{"compound": "Sc2S3", "space_group": "P-3m1", "method": "r²SCAN+rVV10", "unit-cell volume (Z = 1) [Å³]": 107.7}
{"compound": "La2OsI2", "space_group": "R-3m", "method": "rev-vdW-DF2", "unit-cell volume (hexagonal axes, 15 atoms) [Å³]": 517.0, "volume per atom [Å³]": 34.47}
{"compound": "lithium manganese oxide (Li4Mn3O7)", "space_group": "P-1", "method": "r²SCAN+U", "unit-cell volume (Z = 2) [Å³]": 248.1, "volume per atom [Å³]": 8.860}
{"compound": "Si7C4Ge3", "space_group": "R3m", "method": "GFN1-xTB (tight binding)", "unit-cell volume (hexagonal axes) [Å³]": 685.3, "number of formula units Z": 3, "volume per atom [Å³]": 16.32}